Calculated properties

At the DFT-PBEsol level, WSe₃ (No. 127) shows a formation energy of 0.12 eV per atom.
At the r²SCAN+rVV10 level, C14H14N4O4Zn (Cc) shows an average volume of zinc atoms by Bader partitioning of 11.1 Å3, an average volume of carbon atoms by Bader partitioning of 9.5 Å3, an average volume of oxygen atoms by Bader partitioning of 17.0 Å3, an average volume of nitrogen atoms by Bader partitioning of 13.8 Å3 and an average volume of hydrogen atoms by Bader partitioning of 5.9 Å3.
According to DFT-r2SCAN, SrPd5As2 (Immm) has a stiffness coefficient c44 of 8.7 GPa, a stiffness coefficient c55 of 30.4 GPa and a stiffness coefficient c66 of 32.4 GPa.
According to DFT-r2SCAN, Sc₃InN₂ (No. 194) has a u_rms of Sc along c at 298 K of 0.061 Å, a root-mean-square displacement of scandium perpendicular to the c axis at 298 K of 0.060 Å, a u_rms of In along c at 298 K of 0.070 Å, a root-mean-square displacement of indium perpendicular to the c axis at 298 K of 0.094 Å, a u_rms of N along c at 298 K of 0.069 Å and a root-mean-square displacement of nitrogen perpendicular to the c axis at 298 K of 0.064 Å.